First-principles data

Q: What does PBEsol give for Mo4GeC2P (P-6m2)?
A: The volume is 12.7 Å³/atom.

Task: estimate the r2SCAN+rVV10 result for Ba3Ag2S4 (C2/m).
Answer: volume 26.2 Å³/atom

Q: What does HSE06 give for CaMnF6 (R-3m)?
A: The volume is 11.8 Å³/atom.

Q: What does r2SCAN give for Ba2AgIn (P4/mmm)?
A: The volume is 36.6 Å³/atom.